DFT results

## Pt5Zn6 (Immm)
r2SCAN results
plasma frequency: 5.47 eV
rms Fermi velocity: 8.98 ×10⁵ m/s
resistivity times mean free path: 15.8 ×10⁻¹⁶ Ω m²
lowest plasma frequency: 4.19 eV
highest plasma frequency: 6.35 eV
resistivity times mean free path along best axis: 11.7 ×10⁻¹⁶ Ω m²

## monoclinic C2 Hf8 O1 (#12)
r2SCAN results
plasma frequency: 2.21 eV
rms Fermi velocity: 2.96 ×10⁵ m/s
resistivity times mean free path: 33.5 ×10⁻¹⁶ Ω m²
lowest plasma frequency: 1.83 eV
highest plasma frequency: 2.68 eV
resistivity times mean free path along best axis: 27.3 ×10⁻¹⁶ Ω m²

## RhPt3Cu2 (P4/mmm)
r2SCAN results
plasma frequency: 6.23 eV
rms Fermi velocity: 5.13 ×10⁵ m/s
resistivity times mean free path: 7.58 ×10⁻¹⁶ Ω m²
lowest plasma frequency: 5.30 eV
highest plasma frequency: 6.64 eV
resistivity times mean free path along best axis: 6.60 ×10⁻¹⁶ Ω m²

## cubic S8 Sc5 Zn1 (#216)
r2SCAN results
plasma frequency: 2.05 eV
rms Fermi velocity: 3.41 ×10⁵ m/s
resistivity times mean free path: 40.2 ×10⁻¹⁶ Ω m²

## Ba4AuIn (C2/c)
r2SCAN results
plasma frequency: 1.56 eV
rms Fermi velocity: 2.15 ×10⁵ m/s
lowest plasma frequency: 1.36 eV
highest plasma frequency: 1.81 eV

## Sr3Au8Bi (R3m)
r2SCAN results
plasma frequency: 2.84 eV
rms Fermi velocity: 4.72 ×10⁵ m/s
resistivity times mean free path: 30.9 ×10⁻¹⁶ Ω m²
lowest plasma frequency: 1.75 eV
highest plasma frequency: 3.25 eV
resistivity times mean free path along best axis: 24.1 ×10⁻¹⁶ Ω m²

## MgMnGa2 (P4/mmm)
r2SCAN results
plasma frequency: 5.38 eV
rms Fermi velocity: 7.69 ×10⁵ m/s
resistivity times mean free path: 13.9 ×10⁻¹⁶ Ω m²
lowest plasma frequency: 4.33 eV
highest plasma frequency: 5.83 eV
resistivity times mean free path along best axis: 12.1 ×10⁻¹⁶ Ω m²

## monoclinic S1 Te3 Ti3 (#11)
r2SCAN results
plasma frequency: 1.92 eV
rms Fermi velocity: 2.63 ×10⁵ m/s
resistivity times mean free path: 39.0 ×10⁻¹⁶ Ω m²
lowest plasma frequency: 0.75 eV
highest plasma frequency: 3.05 eV
resistivity times mean free path along best axis: 16.3 ×10⁻¹⁶ Ω m²

## orthorhombic Ca3 Ga5 (#63)
r2SCAN results
plasma frequency: 2.90 eV
rms Fermi velocity: 5.42 ×10⁵ m/s
resistivity times mean free path: 33.0 ×10⁻¹⁶ Ω m²
lowest plasma frequency: 2.02 eV
highest plasma frequency: 3.87 eV
resistivity times mean free path along best axis: 18.8 ×10⁻¹⁶ Ω m²

## tetragonal P2 Pa1 Pd1 (#139)
r2SCAN results
plasma frequency: 2.68 eV
rms Fermi velocity: 4.04 ×10⁵ m/s
resistivity times mean free path: 29.0 ×10⁻¹⁶ Ω m²
lowest plasma frequency: 0.92 eV
highest plasma frequency: 3.22 eV
resistivity times mean free path along best axis: 20.3 ×10⁻¹⁶ Ω m²

## tetragonal Nb5 Pt2 Ti1 (#115)
r2SCAN results
plasma frequency: 2.71 eV
rms Fermi velocity: 2.38 ×10⁵ m/s
resistivity times mean free path: 18.2 ×10⁻¹⁶ Ω m²
lowest plasma frequency: 2.69 eV
highest plasma frequency: 2.72 eV
resistivity times mean free path along best axis: 18.0 ×10⁻¹⁶ Ω m²

## Ti3Pt2Ga (P4/mmm)
r2SCAN results
plasma frequency: 3.55 eV
rms Fermi velocity: 3.69 ×10⁵ m/s
resistivity times mean free path: 15.1 ×10⁻¹⁶ Ω m²
lowest plasma frequency: 2.54 eV
highest plasma frequency: 3.96 eV
resistivity times mean free path along best axis: 12.4 ×10⁻¹⁶ Ω m²

## SrNi4Sn2 (I4/mcm)
r2SCAN results
plasma frequency: 3.36 eV
rms Fermi velocity: 3.32 ×10⁵ m/s
resistivity times mean free path: 15.4 ×10⁻¹⁶ Ω m²
lowest plasma frequency: 3.12 eV
highest plasma frequency: 3.79 eV
resistivity times mean free path along best axis: 11.0 ×10⁻¹⁶ Ω m²

## orthorhombic Ir4 Si4 Sr3 (#71)
r2SCAN results
plasma frequency: 3.25 eV
rms Fermi velocity: 5.25 ×10⁵ m/s
resistivity times mean free path: 26.7 ×10⁻¹⁶ Ω m²
lowest plasma frequency: 2.00 eV
highest plasma frequency: 4.65 eV
resistivity times mean free path along best axis: 14.4 ×10⁻¹⁶ Ω m²

## orthorhombic Ba2 Cu1 S5 Sn1 (#36)
r2SCAN+rVV10 results
plasma frequency: 1.13 eV
rms Fermi velocity: 2.03 ×10⁵ m/s
resistivity times mean free path: 80.0 ×10⁻¹⁶ Ω m²
lowest plasma frequency: 0.52 eV
highest plasma frequency: 1.82 eV
resistivity times mean free path along best axis: 32.9 ×10⁻¹⁶ Ω m²

## NiMnSe2 (P4/mmm)
r2SCAN+rVV10 results
plasma frequency: 1.27 eV
rms Fermi velocity: 3.22 ×10⁵ m/s
resistivity times mean free path: 104 ×10⁻¹⁶ Ω m²
lowest plasma frequency: 1.24 eV
highest plasma frequency: 1.33 eV
resistivity times mean free path along best axis: 95.4 ×10⁻¹⁶ Ω m²

## K2UPuTe4 (P2/m)
r2SCAN+rVV10 results
plasma frequency: 0.58 eV
rms Fermi velocity: 1.27 ×10⁵ m/s
resistivity times mean free path: 233 ×10⁻¹⁶ Ω m²
lowest plasma frequency: 0.05 eV
highest plasma frequency: 0.98 eV
resistivity times mean free path along best axis: 94.7 ×10⁻¹⁶ Ω m²

## hexagonal Co1 Cu1 P2 Sr2 (#187)
r2SCAN results
plasma frequency: 0.30 eV
rms Fermi velocity: 1.46 ×10⁵ m/s
resistivity times mean free path: 876 ×10⁻¹⁶ Ω m²
lowest plasma frequency: 0.18 eV
highest plasma frequency: 0.34 eV
resistivity times mean free path along best axis: 683 ×10⁻¹⁶ Ω m²

## tetragonal Ba2 Bi1 Pt4 Sb3 (#115)
r2SCAN+rVV10 results
plasma frequency: 3.84 eV
rms Fermi velocity: 5.42 ×10⁵ m/s
resistivity times mean free path: 20.4 ×10⁻¹⁶ Ω m²
lowest plasma frequency: 2.39 eV
highest plasma frequency: 4.39 eV
resistivity times mean free path along best axis: 15.3 ×10⁻¹⁶ Ω m²

## cubic Mg1 Pd1 Rh1 Sc1 (#216)
r2SCAN results
plasma frequency: 4.24 eV
rms Fermi velocity: 4.68 ×10⁵ m/s
resistivity times mean free path: 14.2 ×10⁻¹⁶ Ω m²

## orthorhombic B2 Ta1 V1 (#38)
r2SCAN results
plasma frequency: 4.01 eV
rms Fermi velocity: 4.96 ×10⁵ m/s
resistivity times mean free path: 15.7 ×10⁻¹⁶ Ω m²
lowest plasma frequency: 3.42 eV
highest plasma frequency: 4.31 eV
resistivity times mean free path along best axis: 14.0 ×10⁻¹⁶ Ω m²

## trigonal Mg1 S6 Ti3 (#164)
r2SCAN+rVV10 results
plasma frequency: 1.42 eV
rms Fermi velocity: 2.27 ×10⁵ m/s
resistivity times mean free path: 58.3 ×10⁻¹⁶ Ω m²
lowest plasma frequency: 0.08 eV
highest plasma frequency: 1.74 eV
resistivity times mean free path along best axis: 38.9 ×10⁻¹⁶ Ω m²

## triclinic Cl8 Np2 Rb1 (#2)
r2SCAN+U results
plasma frequency: 0.38 eV
rms Fermi velocity: 0.62 ×10⁵ m/s
resistivity times mean free path: 226 ×10⁻¹⁶ Ω m²
lowest plasma frequency: 0.15 eV
highest plasma frequency: 0.62 eV
resistivity times mean free path along best axis: 89.4 ×10⁻¹⁶ Ω m²

## monoclinic Cu3 Hf2 Ni2 (#12)
r2SCAN results
plasma frequency: 4.08 eV
rms Fermi velocity: 3.90 ×10⁵ m/s
resistivity times mean free path: 12.5 ×10⁻¹⁶ Ω m²
lowest plasma frequency: 3.59 eV
highest plasma frequency: 4.34 eV
resistivity times mean free path along best axis: 11.0 ×10⁻¹⁶ Ω m²